First-principles data

crystal	space group	functional	remark	result
SnGeSi6	R3m	PET-OMat-S (machine-learned potential)	-	volume of the unit cell (hexagonal axes) 538.2 Å³; number of atoms in the cell 24
rhombohedral Sc6YBiO12	R-3	GGA-PBEsol	-	volume of the unit cell (hexagonal axes) 768.7 Å³; number of formula units Z 3
InNb$_{4}$C$_{2}$P	P$\bar{6}$m2	HISS	-	volume of the unit cell (8 atoms) 115.5 Å³
hexagonal trilithium antimonide	P6$_{3}$/mmc	PET-OMAD-S (machine-learned potential)	-	volume of the unit cell 153.8 Å³; number of atoms in the cell 8
Ru$_{2}$BaSb$_{2}$	Fmmm	r²SCAN	-	volume of the unit cell 492.4 Å³; number of atoms in the cell 20; volume per atom 24.62 Å³
GaCd$_{2}$CuO$_{4}$	I$\bar{4}$2m	r²SCAN+rVV10	-	volume of the unit cell (Z = 2) 219.2 Å³; volume per atom 13.70 Å³
ordered In$_{0.25}$Al$_{0.75}$As	P3m1	GGA-PBEsol	-	volume of the unit cell 192.7 Å³; number of atoms in the cell 8
In$_{2}$TeO	Ima2	MACE-MPA-0 (machine-learned potential)	doubtful: it relaxed to a cell whose proportions differ from the given one's by over 8%	volume of the unit cell 475.2 Å³; number of atoms in the cell 16
GeN	Pnnm	r²SCAN+D3(BJ)	-	volume of the unit cell 115.8 Å³; number of atoms in the cell 8
2H-copper indium oxide	-	MACE-MPA-0+D3(BJ) (machine-learned potential)	-	volume of the unit cell 112.3 Å³; number of formula units Z 2; volume per atom 14.04 Å³
Ir$_{2}$Co	P$\bar{3}$m1	GGA-PBEsol	-	volume of the unit cell 39.02 Å³; number of atoms in the cell 3
GeSi$_{2}$P$_{3}$	P4/m	r²SCAN	-	volume of the unit cell 624.2 Å³; number of formula units Z 4